DFT results

monoclinic ordered RhTeI0.5Br0.5 (No. 8), at 300 K
functional: r2SCAN+rVV10
upper cut-off frequency enclosing 50% of the integrated spectral thermal conductivity κ(ω) for 100 nm grains: 52 cm-1
upper cut-off frequency enclosing 90% of the integrated spectral thermal conductivity κ(ω) for 100 nm grains: 85 cm-1

cubic Ba6ZrS8 (No. 225), at 300 K
functional: r2SCAN+rVV10
upper cut-off frequency enclosing 50% of the integrated spectral thermal conductivity κ(ω) for 100 nm grains: 44 cm-1
upper cut-off frequency enclosing 90% of the integrated spectral thermal conductivity κ(ω) for 100 nm grains: 107 cm-1

sodalite (Na4Al3Si3O12Cl), at 600 K
functional: DFT-r2SCAN
upper cut-off frequency enclosing 50% of the integrated spectral thermal conductivity κ(ω) for 100 nm grains: 56 cm-1
upper cut-off frequency enclosing 90% of the integrated spectral thermal conductivity κ(ω) for 100 nm grains: 321 cm-1

orthorhombic MgMnVS4 (No. 44), at 600 K
functional: DFT-r2SCAN
upper cut-off frequency enclosing 50% of the integrated spectral thermal conductivity κ(ω) for 100 nm grains: 60 cm-1
upper cut-off frequency enclosing 90% of the integrated spectral thermal conductivity κ(ω) for 100 nm grains: 153 cm-1

monoclinic CsEuAsS3 (No. 14), at 300 K
functional: r2SCAN+rVV10
upper cut-off frequency enclosing 50% of the integrated spectral thermal conductivity κ(ω) for 100 nm grains: 28 cm-1
upper cut-off frequency enclosing 90% of the integrated spectral thermal conductivity κ(ω) for 100 nm grains: 88 cm-1

monoclinic Th(AsO4)F (No. 12), at 300 K
functional: DFT-r2SCAN
upper cut-off frequency enclosing 50% of the integrated spectral thermal conductivity κ(ω) for 100 nm grains: 54 cm-1

ZrPtSn (F-43m), at 300 K
functional: DFT-r2SCAN
upper cut-off frequency enclosing 50% of the integrated spectral thermal conductivity κ(ω) for 100 nm grains: 85 cm-1
upper cut-off frequency enclosing 90% of the integrated spectral thermal conductivity κ(ω) for 100 nm grains: 153 cm-1

triclinic Y2Co(SO4)2(TeO3)2 (No. 2), at 300 K
functional: r2SCAN+U
upper cut-off frequency enclosing 50% of the integrated spectral thermal conductivity κ(ω) for 100 nm grains: 53 cm-1

inverse spinel nickel gallate (No. 91), at 300 K
functional: r2SCAN+U
upper cut-off frequency enclosing 50% of the integrated spectral thermal conductivity κ(ω) for 100 nm grains: 106 cm-1
upper cut-off frequency enclosing 90% of the integrated spectral thermal conductivity κ(ω) for 100 nm grains: 242 cm-1

monoclinic ordered Ge0.4375Si0.5625 (No. 6), at 600 K
functional: DFT-r2SCAN
upper cut-off frequency enclosing 50% of the integrated spectral thermal conductivity κ(ω) for 100 nm grains: 80 cm-1
upper cut-off frequency enclosing 90% of the integrated spectral thermal conductivity κ(ω) for 100 nm grains: 182 cm-1

monoclinic LaAlTe2 (No. 6), at 300 K
functional: r2SCAN+rVV10
upper cut-off frequency enclosing 50% of the integrated spectral thermal conductivity κ(ω) for 100 nm grains: 63 cm-1
upper cut-off frequency enclosing 90% of the integrated spectral thermal conductivity κ(ω) for 100 nm grains: 118 cm-1

vacancy-ordered double perovskite cesium hexachloroplatinate (No. 225), at 300 K
functional: r2SCAN+rVV10
upper cut-off frequency enclosing 50% of the integrated spectral thermal conductivity κ(ω) for 100 nm grains: 36 cm-1
upper cut-off frequency enclosing 90% of the integrated spectral thermal conductivity κ(ω) for 100 nm grains: 56 cm-1

β-NaFeO2-type lithium thiogallate, at 300 K
functional: DFT-r2SCAN
upper cut-off frequency enclosing 50% of the integrated spectral thermal conductivity κ(ω) for 100 nm grains: 70 cm-1
upper cut-off frequency enclosing 90% of the integrated spectral thermal conductivity κ(ω) for 100 nm grains: 137 cm-1

monoclinic NaGeSbO5 (No. 15), at 600 K
functional: DFT-r2SCAN
upper cut-off frequency enclosing 50% of the integrated spectral thermal conductivity κ(ω) for 100 nm grains: 86 cm-1
upper cut-off frequency enclosing 90% of the integrated spectral thermal conductivity κ(ω) for 100 nm grains: 403 cm-1

rhombohedral Ca3ZnMnO6 (No. 167), at 300 K
functional: r2SCAN+U
upper cut-off frequency enclosing 50% of the integrated spectral thermal conductivity κ(ω) for 100 nm grains: 95 cm-1
upper cut-off frequency enclosing 90% of the integrated spectral thermal conductivity κ(ω) for 100 nm grains: 321 cm-1

monoclinic CuTi2O5 (No. 15), at 300 K
functional: DFT-r2SCAN
upper cut-off frequency enclosing 50% of the integrated spectral thermal conductivity κ(ω) for 100 nm grains: 102 cm-1
upper cut-off frequency enclosing 90% of the integrated spectral thermal conductivity κ(ω) for 100 nm grains: 322 cm-1

cubic perovskite lithium barium fluoride, at 300 K
functional: DFT-r2SCAN
upper cut-off frequency enclosing 50% of the integrated spectral thermal conductivity κ(ω) for 100 nm grains: 98 cm-1
upper cut-off frequency enclosing 90% of the integrated spectral thermal conductivity κ(ω) for 100 nm grains: 287 cm-1

monoclinic cobalt metaphosphate (No. 15), at 300 K
functional: r2SCAN+U
upper cut-off frequency enclosing 50% of the integrated spectral thermal conductivity κ(ω) for 100 nm grains: 113 cm-1
upper cut-off frequency enclosing 90% of the integrated spectral thermal conductivity κ(ω) for 100 nm grains: 407 cm-1

monoclinic HfTi2Ni3PdAs4 (No. 6), at 600 K
functional: DFT-r2SCAN
upper cut-off frequency enclosing 50% of the integrated spectral thermal conductivity κ(ω) for 100 nm grains: 56 cm-1
upper cut-off frequency enclosing 90% of the integrated spectral thermal conductivity κ(ω) for 100 nm grains: 103 cm-1

orthorhombic ordered BaHf0.75Ti0.25O3 (No. 38), at 300 K
functional: DFT-r2SCAN
upper cut-off frequency enclosing 50% of the integrated spectral thermal conductivity κ(ω) for 100 nm grains: 120 cm-1
upper cut-off frequency enclosing 90% of the integrated spectral thermal conductivity κ(ω) for 100 nm grains: 321 cm-1

InAlO2 (R-3m), at 600 K
functional: DFT-r2SCAN
remark: These force constants put the top of the spectrum at 704 cm⁻¹, where frozen waves give 798, so the fit is doubtful
upper cut-off frequency enclosing 50% of the integrated spectral thermal conductivity κ(ω) for 100 nm grains: 162 cm-1
upper cut-off frequency enclosing 90% of the integrated spectral thermal conductivity κ(ω) for 100 nm grains: 414 cm-1

triclinic magnesium pyroborate, at 600 K
functional: DFT-r2SCAN
upper cut-off frequency enclosing 50% of the integrated spectral thermal conductivity κ(ω) for 100 nm grains: 126 cm-1
upper cut-off frequency enclosing 90% of the integrated spectral thermal conductivity κ(ω) for 100 nm grains: 343 cm-1

hexagonal magnesium oxide (No. 194), at 600 K
functional: DFT-r2SCAN
upper cut-off frequency enclosing 50% of the integrated spectral thermal conductivity κ(ω) for 100 nm grains: 258 cm-1
upper cut-off frequency enclosing 90% of the integrated spectral thermal conductivity κ(ω) for 100 nm grains: 418 cm-1

monoclinic Sr2AuP (No. 11), at 600 K
functional: r2SCAN+rVV10
upper cut-off frequency enclosing 50% of the integrated spectral thermal conductivity κ(ω) for 100 nm grains: 37 cm-1
upper cut-off frequency enclosing 90% of the integrated spectral thermal conductivity κ(ω) for 100 nm grains: 137 cm-1